| Crystal | Space group | Theory | Direct-transition absorption onset at α = 1 × 10⁴ cm⁻¹ [eV] | Computed absorption onset energy minus bandgap [eV] | Direct-transition absorption onset at α = 10 × 10⁴ cm⁻¹ [eV] | α_direct at λ = 589 nm [per μm] | Photovoltaic efficiency limit of a 0.5 μm film from direct optical transitions [%] |
|---|---|---|---|---|---|---|---|
| rhombohedral SrB₂Se₄ | R3̄, no. 148 | r2SCAN+rVV10 shifted to the HSE06 gap | 3.21 | 0.00 | 3.41 | 0.00 | 2.7 |
| tilasite (CaMgAsO₄F) | - | r2SCAN shifted to the HSE06 gap | 6.74 | 0.43 | 7.18 | 0.00 | 0.0 |
| monoclinic V₄O₅F₇ | P2₁, no. 4 | r2SCAN+U shifted to the HSE06 gap | 2.88 | 0.03 | 3.05 | 0.00 | 5.9 |
| monoclinic NaSnO₅As | C2/c, no. 15 | r2SCAN shifted to the HSE06 gap | 4.61 | 0.44 | 5.61 | 0.00 | 0.0 |